{"formula": "CuMn(CO₃)₂", "sg": "C2/m, monoclinic", "xc": "spin-polarised G0W0@HSE06 (with r2SCAN+U's spin-orbit coupling added)", "splitting of the conduction edge between the spins by G0W0 from HSE06 with spin-orbit coupling [eV]": 2.47, "band gap by G0W0 from HSE06 with spin-orbit coupling [eV]": 4.16, "margin from the conduction edge up to the lowest empty d level by G0W0 from HSE06 with spin-orbit coupling [eV]": 0.00}